Simulation summary

| Formula | Space group | Functional | Remark | Result |
|---|---|---|---|---|
| cubic Cu6Mg12Pd | No. 204 | r²SCAN | - | cell volume V 666.5 Å³; number of atoms in the cell 38; volume per atom 17.54 Å³ |
| SbB5P6 | Amm2 | GFN1-xTB (tight binding) | - | volume of the conventional unit cell 409.3 Å³; number of atoms in the cell 24 |
| Ba2SrY3Ag3In3 | Imm2 | r²SCAN | - | unit cell volume (Z = 2) 712.1 Å³ |
| orthorhombic CoGeNi | No. 62 | r²SCAN | - | unit-cell volume 139.3 Å³; number of formula units Z 4 |
| monoclinic AlAuS2 | No. 13 | PBEsol | - | unit-cell volume (Z = 2) 147.4 Å³ |
| A15 vanadium-gallium | No. 223 | SevenNet-0 (machine-learned potential) | - | unit cell volume 109.8 Å³; number of atoms in the cell 8 |
| hexagonal AsFeTi | No. 189 | r2SCAN+rVV10 | - | volume of the conventional unit cell 124.0 Å³; number of formula units Z 3; volume per atom 13.78 Å³ |
| SnPtO4 | P2/m | r²SCAN | doubtful | cell volume V 68.67 Å³; number of formula units Z 1 |
| gamma-Ge3N4 | Fd-3m | PBE | - | volume of the conventional unit cell (Z = 8) 574.8 Å³; volume per atom 10.26 Å³ |
| monoclinic Al9Co2 | No. 14 | r²SCAN | - | volume of the conventional unit cell 323.2 Å³; number of atoms in the cell 22 |
| orthorhombic CoOSrTe | No. 63 | PBEsol | - | unit cell volume 331.5 Å³; number of atoms in the cell 16 |
| rhombohedral In4OP4Zn | No. 160 | PBEsol | - | unit-cell volume (hexagonal axes) 688.7 Å³; number of formula units Z 3 |
| tetragonal AsCoOSm | No. 129 | r²SCAN | - | volume of the unit cell 128.2 Å³; number of atoms in the cell 8 |
| tetragonal Ir2TaZn | No. 139 | r²SCAN | - | volume of the conventional unit cell 118.6 Å³; number of atoms in the cell 8; volume per atom 14.82 Å³ |
| LaYO2(O2) | Cm | r²SCAN | - | unit cell volume 169.7 Å³; number of atoms in the cell 12; volume per atom 14.14 Å³ |
| monoclinic HfSi8Ti7 | No. 6 | MACE-MPA-0 (machine-learned potential) | - | unit cell volume 241.1 Å³; number of formula units Z 1 |